Formula	Space group	Functional	Remark	Result
WTa<sub>3</sub>	Immm	r2SCAN+SOC	-	unit-cell volume (8 atoms) 139.0 Å³
Co<sub>4</sub>MgGe	P-6m2	PBE	-	unit-cell volume (Z = 1) 72.84 Å³; volume per atom 12.14 Å³
Co<sub>2</sub>NiGa<sub>3</sub>	P-3m1	PBE	-	unit-cell volume 73.20 Å³; number of atoms in the cell 6
Re<sub>4</sub>S<sub>5</sub>Se<sub>3</sub>	Pm	PBE+D3(BJ)	-	unit-cell volume 217.8 Å³; number of formula units Z 1
Zr<sub>2</sub>RuSi<sub>3</sub>	P6<sub>3</sub>/mmc	r2SCAN	-	unit-cell volume 182.9 Å³; number of atoms in the cell 12; volume per atom 15.24 Å³
SrCu<sub>2</sub>Al<sub>9</sub>	P6/mmm	HSE06	-	unit-cell volume 220.9 Å³; number of atoms in the cell 12
Hf<sub>3</sub>Ti<sub>3</sub>Ru<sub>4</sub>Ir<sub>2</sub>	P4/mmm	r2SCAN	-	unit-cell volume 190.0 Å³; number of formula units Z 1
W<sub>2</sub>SeTe<sub>3</sub>	P-3m1	r2SCAN+D3(BJ)	-	unit-cell volume 289.9 Å³; number of formula units Z 2; volume per atom 24.16 Å³
EuMgRh	P-62m	r2SCAN	-	unit-cell volume 195.5 Å³; number of formula units Z 3
Sn<sub>4</sub>O<sub>4</sub>TeS<sub>3</sub>	I4mm	rev-vdW-DF2	-	unit-cell volume (24 atoms) 411.0 Å³
Pd<sub>2</sub>Ge<sub>3</sub>	Pnma	r2SCAN	-	unit-cell volume 344.6 Å³; number of formula units Z 4
Ti<sub>6</sub>Nb<sub>2</sub>MoNi<sub>3</sub>	Cmmm	HISS	-	unit-cell volume (Z = 2) 360.8 Å³
CuSnAsSb	R3m	SevenNet-l3i5 (machine-learned potential)	-	unit-cell volume (hexagonal axes) 325.9 Å³; number of atoms in the cell 12
chalcopyrite CuInSe2	I-42d	r2SCAN	-	unit-cell volume 393.2 Å³; number of formula units Z 4
Li<sub>6</sub>Mg<sub>3</sub>Tl	P2<sub>1</sub>/m	r2SCAN	-	unit-cell volume (20 atoms) 394.2 Å³
NaTlBi<sub>2</sub>	Fm-3m	r2SCAN+rVV10	-	unit-cell volume 469.8 Å³; number of atoms in the cell 16
Bi	Im-3m	LDA	-	unit-cell volume (2 atoms) 58.63 Å³
Mn3Al	I4/mmm	r2SCAN	-	unit-cell volume 107.2 Å³; number of formula units Z 2; volume per atom 13.40 Å³
B2 CaCd	Pm-3m	RPBE	-	unit-cell volume 60.36 Å³; number of atoms in the cell 2; volume per atom 30.18 Å³
Ca<sub>4</sub>MgRh<sub>3</sub>H<sub>12</sub>	Im-3m	r2SCAN	-	unit-cell volume (40 atoms) 403.6 Å³
ZrTa3C4	I4/mmm	r2SCAN	-	unit-cell volume 184.2 Å³; number of formula units Z 2
CsRbFe4As4	Cmmm	PBE	-	unit-cell volume 430.5 Å³; number of formula units Z 2
VZnBr4	C2/m	rVV10	not the ground state	unit-cell volume (12 atoms) 309.1 Å³; volume per atom 25.76 Å³
A15 V<sub>3</sub>Ge	-	r2SCAN	-	unit-cell volume (Z = 2) 106.2 Å³; volume per atom 13.27 Å³
CuPt-ordered In<sub>0.5</sub>Ga<sub>0.5</sub>As	R3m	MACE-MPA-0 (machine-learned potential)	-	unit-cell volume (hexagonal axes) 322.0 Å³; number of atoms in the cell 12
YF	P-3m1	PBE	-	unit-cell volume 79.32 Å³; number of formula units Z 2
ordered Hf<sub>0.5</sub>Ti<sub>0.5</sub>B<sub>2</sub>	Pmmm	PET-OMAD-S (machine-learned potential)	-	unit-cell volume (6 atoms) 54.68 Å³
B5AlN4P2	R3	PBEsol	-	unit-cell volume (hexagonal axes) 315.4 Å³; number of formula units Z 3
Pu<sub>2</sub>I<sub>2</sub>Cl<sub>3</sub>	C2/m	r2SCAN+rVV10	-	unit-cell volume (Z = 2) 391.0 Å³
CdSiN2	Pna21	r2SCAN	-	unit-cell volume (16 atoms) 189.6 Å³
ZnAl2SiSb4	I-42m	HSE06+D3	-	unit-cell volume (16 atoms) 436.2 Å³
SrTi<sub>2</sub>N<sub>3</sub>	Immm	r2SCAN+SOC	-	unit-cell volume (Z = 2) 150.2 Å³; volume per atom 12.52 Å³